Simulation summary

Formula, Space group, Functional, Result
TlAt (thallium astatide), "Fm-3m, No. 225", DFT-PBEsol, conventional cell volume 339.1 Å³; number of atoms in the cell 8; volume per atom 42.39 Å³
NiSc7Cl12, "R-3, No. 148", r2SCAN+U, "unit cell volume (hexagonal axes, 60 atoms) 1384 Å³"
Ca3AgIn3Sn2, "P-62m, No. 189", DFT-r2SCAN, volume of the conventional unit cell (Z = 1) 235.8 Å³
Sr2Bi2Se7, "Imma, No. 74", r2SCAN+D3(BJ), cell volume V (Z = 4) 1329 Å³
Cu3(AsO4)2, P-1, DFT-HSE06, cell volume V 160.2 Å³; number of formula units Z 1
FeRhCoSi, "F-43m, No. 216", MACE-MPA-0 (machine-learned potential), unit cell volume 195.8 Å³; number of formula units Z 4
La2GaNiB2N2, "P-4m2, No. 115", DFT-HSE06, cell volume V 108.5 Å³; number of atoms in the cell 8
Al2CuAgO4, P-6m2, DFT-HSE06, conventional cell volume 84.06 Å³; number of formula units Z 1
graphite (C), P63/mmc, rev-vdW-DF2, unit cell volume (4 atoms) 34.63 Å³
HfTi3Cr2Si4, "Amm2, No. 38", DFT-HSE06, unit cell volume 287.8 Å³; number of formula units Z 2; volume per atom 14.39 Å³
Ca3N2 (calcium nitride), "P6_3/mmc, No. 194", PBEsol+D3(BJ), volume of the conventional unit cell (10 atoms) 181.2 Å³
Zr4Nb4Mo, "I4/mmm, No. 139", DFT-PBEsol, unit cell volume (Z = 2) 343.6 Å³; volume per atom 19.09 Å³
smithsonite (zinc carbonate), "R-3c, No. 167", HSE06+D3, "volume of the unit cell (hexagonal axes, 30 atoms) 279.0 Å³"
MnFe2Ga, "I4/mmm, No. 139", SevenNet-l3i5 (machine-learned potential), conventional cell volume (Z = 2) 93.45 Å³
CoNiRu, "P3m1, No. 156", DFT-PBEsol, cell volume V (Z = 1) 34.66 Å³; volume per atom 11.55 Å³
BaCu2Se4, "I4_1/a, No. 88", DFT-PBEsol, cell volume (Z = 4) 725.4 Å³
BiP3O9, C2221, DFT-r2SCAN, unit cell volume 695.2 Å³; number of atoms in the cell 52
hexagonal rhenium diboride, "P6_3/mmc, No. 194", DFT-r2SCAN, volume of the unit cell 54.42 Å³; number of formula units Z 2
GaBSb2, "P-4m2, No. 115", DFT-PBEsol, volume of the conventional unit cell 91.41 Å³; number of atoms in the cell 4
Sr4Ni3H12, "Im-3m, No. 229", DFT-r2SCAN, unit-cell volume 400.9 Å³; number of formula units Z 2
C18H8Se4, "P2_1/c, No. 14", HSE06+D3, unit-cell volume 1576 Å³; number of formula units Z 4
Ba2Al3FeO8, "P3, No. 143", DFT-PBEsol, unit-cell volume 210.9 Å³; number of formula units Z 1
Zr15WO9N16, "R3, No. 146", DFT-r2SCAN, cell volume V (hexagonal axes) 1565 Å³; number of formula units Z 3
Ti4AlPbC2, "P-6m2, No. 187", PET-OMat-S (machine-learned potential), conventional cell volume 119.4 Å³; number of atoms in the cell 8